DFT results

- Ir(110)/InGaN2(100) [wurtzite (11-20)] interface: r2SCAN+rVV10 shortest distance across 1.94 Å, interface dipole 0.96 eV